Computed values

crystal; space group; functional; volume at room temperature from a machine-learned potential including vibrational effects [Å^3/atom]
Co3Be2B; Cmmm; a learned potential, at 300 K with vibrations, on a structure that the potential relaxed and DFT didn't; 8.30